Simulation summary

- Heusler GaNi2V: DFT-r2SCAN number of 3d electrons per nickel atom in filled states 8.8, normalized first moment of the occupied Ni 3d projected density of states about EF -2.36 eV, number of 3d electrons per vanadium atom in filled states 3.9, normalized first moment of the occupied V 3d projected density of states about EF -2.42 eV, number of 4s electrons per gallium atom in filled states 1.2, normalized first moment of the occupied Ga 4s projected density of states about EF -8.01 eV
- CaGaO(BO3) in Ccc2: DFT-r2SCAN energy above the convex hull 10 meV atom⁻¹, E_coh 5.92 eV per atom, volumetric mass density 3.26 g/cc
- CrUO4 in Pbcn: r²SCAN+U and HSE06 highest infrared-active longitudinal optical mode frequency 732 cm^-1
- LiNbO3-type O3PbZn: DFT-r2SCAN E_form -1.22 eV per atom
- NiIrIn2 in P4/mmm: DFT-r2SCAN DOS at the Fermi level 0.31 per eV per atom
- CdO4Zn3 in Pmn21: r²SCAN + spin-orbit coupling (remark: The undoped crystal's own electrons and holes change the coefficient by 10 μV/K or more up to 10¹⁹ per cm³ at 900 K, and the second set's often at heavier doping and lower temperature too. Those values, of which some even have their sign reversed, hang on the gap, and on giving electrons and holes the same relaxation time. r2SCAN usually makes a gap too narrow. HSE06 gives these bands a gap of 1.98 eV) Seebeck coefficient Sa of the undoped material at 600 K -532 μV K⁻¹, Seebeck coefficient Sa of the undoped material at 900 K -351 μV K⁻¹, undoped b-axis Seebeck coefficient at 600 K -532 μV K⁻¹, undoped b-axis Seebeck coefficient at 900 K -349 μV K⁻¹, undoped c-axis Seebeck coefficient at 600 K -564 μV K⁻¹, undoped c-axis Seebeck coefficient at 900 K -366 μV K⁻¹
- F2Ga8O11 in C2/m: r²SCAN+rVV10 computed energy gap 1.01 eV
- K2PdS2 in Immm: r²SCAN + spin-orbit coupling (remark: The undoped crystal's own electrons and holes change the coefficient by 10 μV/K or more up to 10¹⁸ per cm³ at 900 K, and the second set's often at heavier doping and lower temperature too. Those values hang on the gap, and on giving electrons and holes the same relaxation time. r2SCAN usually makes a gap too narrow. HSE06 gives these bands a gap of 2.24 eV) intrinsic σ/τ at 900 K 0.013 ×10¹⁸ per Ω m s
- O10P2V2Zn in Fdd2: r²SCAN+U magnetisation μ0M 0.15 T
- CuNi3 in Cmmm: r²SCAN + spin-orbit coupling μ₀M_spin 0.51 T
- F4Nb in I4/mmm: r²SCAN+rVV10 (remark: without LO-TO splitting) highest-frequency Γ mode without LO–TO splitting 647 cm^-1
- Li2LaV2O6 in P4/mmm, double counting: following, bands: pbesol, kelvin: 600: PBEsol+DMFT at 600 K, paramagnetic paramagnetic DMFT band gap 0.0 eV, DFT+DMFT mass enhancement factor 2.47, γ_DMFT per f.u. 30.8 mJ/(mol K²), largest long-time local moment (z component, paramagnetic DMFT) 0.95 Bohr magnetons, largest unscreened (instantaneous) local moment along one axis within DMFT 1.76 Bohr magnetons
- BrInSe in P21/c: r²SCAN+rVV10 E_form -0.85 eV per atom
- (C6H16O2N2)(HI2O6)(IO3) in P21: r²SCAN+rVV10 net magnetization 0.00 μB/atom
- Cl12Tl6W in R-3: r²SCAN+rVV10 energy above the convex hull 75 meV atom⁻¹, E_coh 3.12 eV per atom, volumetric mass density 5.39 g/cc, energy of formation including the spin-orbit interaction -1.054 eV per atom
- BaPb2Te3 in P-3m1: DFT-HSE06 computed Eg^dir 1.792 eV, median energy of optical excitations 3.558 eV